Calculated properties

formula	symmetry	functional	absorption of a small sphere in water (400 to 700 nm) [μm²/μm³]	absorption of a small sphere in water (700 to 1350 nm) [μm²/μm³]
BaPtIn	C2/m	r2SCAN	26	6.3